Computed values

| Compound | Space group | Functional | Calculated band gap [eV] |
|---|---|---|---|
| Ba$_2$MgIrO$_6$ | P6$_3$mc, hexagonal | HSE06 | 2.02 |